r2SCAN+rVV10 predicts that Si3O4 (space group P21/c) has a volume of the conventional unit cell of 133.6 Å³ and a number of atoms in the cell of 14.

SCAN+rVV10 gives yttrium iodide (YI3) (space group R-3) a volume of the conventional unit cell (hexagonal axes) of 1021 Å³ and a number of formula units Z of 6.